DFT (r2SCAN) run on ScAcSrO4 [I4mm, no. 107] finished: ΔE_f = -3.55 eV/atom
DFT (r2SCAN) run on a-InGaZnO (atomic ratio In:Ga:Zn:O = 14.3:14.3:14.3:57.1), Re incorporated on the In site (ReIn), averaged over sites, E_F − E_v = 0, μ(Re) = E(hcp Re) and μ(In) = E(tetragonal In) per atom (remark: the same calculation in HSE06 failed its lab check; a learned potential made the glass; only 2 of 6 sites gave a value) finished: defect formation enthalpy in charge state 0 = 3.12 eV
DFT (r2SCAN) run on CoFeMn2 [F-43m, no. 216] finished: CIELAB lightness L* = 78, a* = -2, color parameter b* = -1, chroma in the CIE L*a*b* colour space = 2
DFT (r2SCAN) run on Au2AgTlF8 [I-4, no. 82] finished: electron band mass = 3.30 m₀
DFT (r2SCAN) run on LaSb5O12 [R-3m, no. 166], T/K = 300 finished: a-axis phonon thermal conductivity κ_ph = 6.1 W/m-K, κ_ph ∥ b = 6.1 W/m-K, lattice thermal conductivity along the c axis = 3.6 W/m-K
MS1 run on CrNiO3 [R-3] finished: max. atomic spin moment m_s = 1.782 μ_B
OFR2 run on InPd4Sn [Cmmm, no. 65] finished: ΔE_f = -0.44 eV/atom
DFT (r2SCAN) run on Ag3Sr2Ge [Pmm2, no. 25] finished: elastic tensor component C11 = 42.7 GPa, elastic tensor component C12 = 27.5 GPa, elastic tensor component C13 = 33.9 GPa, elastic tensor component C22 = 106 GPa, elastic tensor component C23 = 39.1 GPa, elastic tensor component C33 = 93.8 GPa
DFT (r2SCAN) run on PtSi3P2 [P1] finished: bulk modulus B = 134 GPa
DFT (r2SCAN) run on Na4Pu3MoN8 [Cm] finished: electric field gradient V_zz at Mo = 13.8 ×10²¹ V/m², Mo-site field-gradient asymmetry parameter = 0.07, unsigned quadrupole coupling constant (QCC) of Mo = 7.35 MHz, highest nuclear quadrupole resonance frequency of molybdenum = 2.20 MHz
DFT (r2SCAN) run on Al7Pd2Hf3 [R-3m, no. 166] finished: CIELAB lightness L* = 79, a* = 0.00, color parameter b* = 2, chroma in the CIE L*a*b* colour space = 2
DFT (r2SCAN) run on AmCs4F10 [C2/m, no. 12] finished: magnetisation μ_0M = 0.10 T
DFT (r2SCAN) run on PbSnScLiO6 [R3, no. 146] finished: ΔE_f = -2.11 eV/atom
DFT (r2SCAN) run on ZnAg2Au [I4/mmm, no. 139] finished: crystal density = 12.00 g/cm3, mean NN distance = 2.806 angstrom, length of lattice vector a = 3.969 angstrom, c-axis length = 8.401 angstrom, average nearest-neighbor distance at the 12-coordinate Ag site = 2.862 angstrom
DFT (r2SCAN) run on Pt2Ba5O9 [P321, no. 150], T/K = 600 finished: a-axis phonon thermal conductivity κ_ph = 0.96 W/m-K, κ_ph ∥ b = 0.96 W/m-K, lattice thermal conductivity along the c axis = 1.4 W/m-K
DFT (r2SCAN) run on InZr3Sc [Cmcm, no. 63] finished: magnetisation μ_0M = 0.050 T, spin polarization P at the Fermi energy = -5 %
r²SCAN with HSE06 band edges run on NdGa3(BO3)4 [R32], interstitial H, in the growth that favours it most finished: E_f(q = +1, E_F = E_VBM) = -2.04 eV, E_f(q = -1, E_F = E_VBM) = 6.32 eV
HSEsol run on PtBa4P, slab cut parallel to the (001) plane, ~10 Å thick, indexed on the ordered crystal's axes, outermost Pt replaced by Au finished: vacuum work function = 2.34 eV
MACE-MPA-0 (machine-learned potential) run on MgLa2Y [P4mm], +1.6% biaxial strain in the (001) plane finished: E_strained − E_unstrained = 1.382 meV per atom, half-trace of the in-plane stress tensor (compression negative) = 0.444 GPa
r²SCAN+rVV10 with HSE06 band edges run on MgCaSrSbAs [Cmc2_1, no. 36], Li incorporated on the Sr sublattice (LiSr), in the growth limit that most favours this defect finished: defect formation energy with E_F halfway between the VBM and CBM = 1.56 eV
r²SCAN+U run on MnGaRhO6 [P42nm] finished: minimum manganese–oxygen bond distance d_min = 1.89 angstrom, minimum rhodium–oxygen bond distance d_min = 1.93 angstrom, minimum gallium–oxygen bond distance d_min = 1.95 angstrom
r²SCAN+rVV10 run on C4H14MnN8O6 [P-1, no. 2] finished: energy above the convex hull = 185 meV per atom, crystal binding energy relative to isolated atoms = 4.25 eV/atom, crystal density = 1.75 g/cm3
DFT (r2SCAN) run on InNi2Mg [P6_3/mmc, no. 194] finished: minimum Ni–Ni interatomic distance = 2.39 angstrom, minimum magnesium–nickel bond distance d_min = 2.57 angstrom, minimum nickel–indium bond distance d_min = 2.59 angstrom
DFT (r2SCAN) run on CaPd2Ag10 [Fmmm], neutral Pd vacancy, Pd-rich finished: ΔE_f = 1.17 eV